Simulation summary

At the DFT (r2SCAN) level, cubic Be6 Co1 Fe1 (#225) shows an atomic volume of 8.6 Å³ per atom.
At the DFT (r2SCAN) level, orthorhombic niobium dioxide fluoride (NbO₂F) (#46) shows a phonon frequency ω of the mode with the highest Raman intensity of 202 cm-1, a strongest Raman peak area as % of total spectral area of 29, a scattering efficiency of the strongest Raman-active phonon of 2200 ×10⁻⁹ per cm per sr, a Raman efficiency (total) of 7800 ×10⁻⁹ per cm per sr and an average electronic permittivity εel of 4.23.